Calculated properties

amorphous 40.5Al$_2$O$_3$·24.8Ta$_2$O$_5$·34.7HfO$_2$ / r²SCAN with HSE06's shift (remark: a learned potential made the glass) / calculated Tauc gap 4.934 eV / refractive index at 633 nm 1.917
amorphous 33.3Bi$_2$O$_3$·66.7SiO$_2$ / r²SCAN with HSE06's shift (remark: a learned potential made the glass) / calculated Tauc gap 3.882 eV / refractive index at 633 nm 1.947